Calculated properties

Task: estimate the SevenNet-0 (machine-learned potential) result for YScSn2 in Amm2.
Answer: unit-cell volume (8 atoms) 208.6 Å³